With DFT (r2SCAN), we obtain for As1 F1 Ra1 Zn1 (P4/nmm) a 1D u_rms(Ra) at 298 K of 0.096 Å, a 1D u_rms(Zn) at 298 K of 0.111 Å, a 1D u_rms(As) at 298 K of 0.096 Å and a 1D u_rms(F) at 298 K of 0.113 Å.

With r2SCAN+rVV10, we obtain for the lutetium magnesium selenide Lu2MgSe4 (Fd-3m) a 1D u_rms(Lu) at 298 K of 0.101 Å, a 1D u_rms(Mg) at 298 K of 0.109 Å and a 1D u_rms(Se) at 298 K of 0.100 Å.

Calculations on B24 C1 Mg2 (P-4n2) with DFT (r2SCAN) yield a 1D u_rms(Mg) at 298 K of 0.084 Å, a 1D u_rms(B) at 298 K of 0.057 Å and a 1D u_rms(C) at 298 K of 0.053 Å.

With r2SCAN+rVV10, we obtain for the rubidium selenide Rb2Se2 (P-62m) a 1D u_rms(Rb) at 298 K of 0.166 Å and a 1D u_rms(Se) at 298 K of 0.163 Å.

With DFT (r2SCAN), we obtain for K3NaW2O8 (C2/c) a 1D u_rms(K) at 298 K of 0.158 Å, a 1D u_rms(Na) at 298 K of 0.126 Å, a 1D u_rms(W) at 298 K of 0.113 Å and a 1D u_rms(O) at 298 K of 0.174 Å.

With r2SCAN+rVV10, we obtain for 4H-SnS2 (P63mc) a 1D u_rms(Sn) at 298 K of 0.108 Å and a 1D u_rms(S) at 298 K of 0.108 Å.

With DFT (r2SCAN), we obtain for the magnesium cadmium oxide MgCd7O8 (P3m1) a 1D u_rms(Mg) at 298 K of 0.098 Å, a 1D u_rms(Cd) at 298 K of 0.115 Å and a 1D u_rms(O) at 298 K of 0.112 Å.

With DFT (r2SCAN), we obtain for Nb6Zn7 (R-3m) a 1D u_rms(Nb) at 298 K of 0.062 Å and a 1D u_rms(Zn) at 298 K of 0.071 Å.

Calculations on the copper cobalt platinum sulfide CuCoPtS4 (Imma) with DFT (r2SCAN) yield a 1D u_rms(Cu) at 298 K of 0.092 Å, a 1D u_rms(Co) at 298 K of 0.062 Å, a 1D u_rms(Pt) at 298 K of 0.058 Å and a 1D u_rms(S) at 298 K of 0.069 Å.

Calculations on the lanthanum bismuth aluminum oxide LaBiAl2O6 (Imm2) with DFT (r2SCAN) yield a 1D u_rms(La) at 298 K of 0.070 Å, a 1D u_rms(Bi) at 298 K of 0.078 Å, a 1D u_rms(Al) at 298 K of 0.061 Å and a 1D u_rms(O) at 298 K of 0.079 Å.

Calculations on MgVO3 (Cmcm) with r2SCAN+U yield a 1D u_rms(Mg) at 298 K of 0.079 Å, a 1D u_rms(V) at 298 K of 0.071 Å and a 1D u_rms(O) at 298 K of 0.102 Å.

With r2SCAN+rVV10, we obtain for TcCl4 (technetium(IV) chloride) (Pbca) a 1D u_rms(Tc) at 298 K of 0.116 Å and a 1D u_rms(Cl) at 298 K of 0.147 Å.

Calculations on the barium lanthanum chromium oxide BaLaCrO4 (I4mm) with r2SCAN+U yield a 1D u_rms(Ba) at 298 K of 0.068 Å, a 1D u_rms(La) at 298 K of 0.075 Å, a 1D u_rms(Cr) at 298 K of 0.057 Å and a 1D u_rms(O) at 298 K of 0.092 Å.

With DFT (r2SCAN), we obtain for the barium iron nitride BaFeN2 (C2/c) a 1D u_rms(Ba) at 298 K of 0.115 Å, a 1D u_rms(Fe) at 298 K of 0.085 Å and a 1D u_rms(N) at 298 K of 0.105 Å.

Calculations on the cobalt aluminum silicide Co2AlSi2 (P-3m1) with DFT (r2SCAN) yield a 1D u_rms(Co) at 298 K of 0.058 Å, a 1D u_rms(Al) at 298 K of 0.070 Å and a 1D u_rms(Si) at 298 K of 0.066 Å.

With DFT (r2SCAN), we obtain for Ge1 Mg1 O6 Te1 (P-31c) a 1D u_rms(Mg) at 298 K of 0.079 Å, a 1D u_rms(Ge) at 298 K of 0.059 Å, a 1D u_rms(Te) at 298 K of 0.054 Å and a 1D u_rms(O) at 298 K of 0.070 Å.

With DFT (r2SCAN), we obtain for LaMnOTe2 (C2/m) a 1D u_rms(La) at 298 K of 0.095 Å, a 1D u_rms(Mn) at 298 K of 0.103 Å, a 1D u_rms(O) at 298 K of 0.101 Å and a 1D u_rms(Te) at 298 K of 0.102 Å.

Calculations on K3GdSi2O7 (P63/mcm) with DFT (r2SCAN) yield a 1D u_rms(K) at 298 K of 0.130 Å, a 1D u_rms(Gd) at 298 K of 0.069 Å, a 1D u_rms(Si) at 298 K of 0.073 Å and a 1D u_rms(O) at 298 K of 0.123 Å.

With DFT (r2SCAN), we obtain for CoGe2 (cobalt digermanide) (Cmce) a 1D u_rms(Co) at 298 K of 0.070 Å and a 1D u_rms(Ge) at 298 K of 0.073 Å.

With DFT (r2SCAN), we obtain for the lutetium copper oxide LuCu2O4 (C2/c) a 1D u_rms(Lu) at 298 K of 0.062 Å, a 1D u_rms(Cu) at 298 K of 0.064 Å and a 1D u_rms(O) at 298 K of 0.073 Å.

Calculations on NaMn(SCN)3·3H2O (P-3) with r2SCAN+rVV10 yield a 1D u_rms(S) at 298 K of 0.160 Å.

Calculations on Ge1 Li3 Na1 O4 (I41/a) with DFT (r2SCAN) yield a 1D u_rms(Na) at 298 K of 0.138 Å, a 1D u_rms(Li) at 298 K of 0.111 Å, a 1D u_rms(Ge) at 298 K of 0.074 Å and a 1D u_rms(O) at 298 K of 0.097 Å.

With DFT (r2SCAN), we obtain for LaTiGe3 (P63/mmc) a 1D u_rms(La) at 298 K of 0.079 Å, a 1D u_rms(Ti) at 298 K of 0.067 Å and a 1D u_rms(Ge) at 298 K of 0.077 Å.

Calculations on Ag2 Ge1 S3 (Cmc21) with DFT (r2SCAN) yield a 1D u_rms(Ag) at 298 K of 0.208 Å, a 1D u_rms(Ge) at 298 K of 0.111 Å and a 1D u_rms(S) at 298 K of 0.143 Å.